DFT results

Within r²SCAN, InAlNi$_2$Ca in I$\bar{4}$m2 is found to have a cell volume (Z = 2) of 181.5 Å³.
Within r²SCAN, Be2SiC2 in P-4m2 is found to have a unit cell volume of 40.55 Å³ and a number of atoms in the cell of 5.
GaLiS$_2$ in R3m was studied in PET-OMat-S (machine-learned potential), where its volume of the conventional unit cell (hexagonal axes) equals 246.6 Å³ and its number of atoms in the cell equals 12.
Within r2SCAN-L, AuNa$_2$F in R$\bar{3}$m is found to have a unit-cell volume (hexagonal axes, Z = 3) of 195.9 Å³.